Computed values

PdNb<sub>6</sub>Ta<sub>5</sub> [Immm]; r²SCAN; unit cell volume 425.8 Å³; number of atoms in the cell 24
Pb<sub>2</sub>Cs<sub>2</sub>Cl<sub>5</sub>F [Amm2]; PET-MAD-S 1.6 (machine-learned potential); unit cell volume (20 atoms) 661.3 Å³; volume per atom 33.07 Å³